First-principles data

Ni4PdPt (C2/m); r²SCAN; d ln M/d ln V 0.54; bulk modulus under hydrostatic loading 211 GPa
Sc3Te (P21/m); r²SCAN; D(E_F) 0.55 per eV per atom
ZrTi5Ru6 (Immm); r²SCAN; average interband contribution to Im(ε) in the 800–2500 nm range 19
L12 Fe3Ga (Pm-3m), (001) in-plane biaxial strain of +2%; optB86b-vdW; lowest optical-branch frequency at the BZ center (negative for an imaginary mode) 173.7 1/cm
double perovskite Ba2MgUO6; r²SCAN shifted to the HSE06 gap; zero-frequency electronic refractive index 1.99; electronic contribution to the dielectric constant 3.96; 589 nm refractive index 2.03; ν_d 34; energy at which direct absorption first reaches 1 per micrometre 4.01 eV; calculated onset–gap separation (E_onset − E_gap) 0.07 eV
Fe3Ni (R-3m); r²SCAN; d ln M/d ln V 0.38; bulk modulus under hydrostatic loading 194 GPa
Ca2Au6Ge3 (P-62m); r²SCAN; nearest-neighbour bond length d(Au–Ge) 2.48 Å; nearest-neighbour bond length d(Ca–Au) 3.14 Å
SrCoPdP2 (C2/m); r²SCAN; calculated density 6.22 g cm⁻³; E_coh per atom 4.20 eV per atom; N(E_F) 0.322 per eV per atom
YMg2Ag2 (P-3m1); r²SCAN; main component V_zz of the EFG tensor at Y 12.7 ×10²¹ V/m²; asymmetry parameter of the electric field gradient at Y 0.00; main component V_zz of the EFG tensor at Mg -1.58 ×10²¹ V/m²; asymmetry parameter of the electric field gradient at Mg 0.00; Mg quadrupolar coupling magnitude 7.58 MHz; highest nuclear quadrupole resonance frequency of magnesium 2.27 MHz
Zr3PbO (Cmcm); r²SCAN; nearest-neighbour bond length d(Zr–O) 2.31 Å; nearest-neighbour bond length d(Zr–Pb) 2.98 Å
Ca4MgSn3 (I4/mcm); r²SCAN; total DOS at the Fermi energy calculated with SOC 0.75 per eV per atom
TiMnCo2 (P4/mmm); r²SCAN (remark: doubtful); average volume per atom 13 Å³ per atom
Ru2Co2Ni (I4mm); PET-OMat-S (machine-learned potential) (remark: without LO-TO splitting); highest Γ-point phonon frequency 247 1/cm
Ba3FeNb2O9 (P-3m1); PBEsol; bulk elastic modulus 155 GPa
SrGe on AlN(0001); r²SCAN; interfacial energy σ 1.65 J/m²
Sr6PdZn (P-31c); r²SCAN; average volume per atom 46 Å³ per atom